Computed values

Q: What does HSE06 hybrid DFT give for Mg on Zn's site next to a vacancy of Ga in InGaZnO4 [P2/m] (an ordered alloy) (remark: the host may rearrange around Mg_Zn–v_Ga(0); shallow levels aren't counted)?
A: The highest stable charge is 0 e.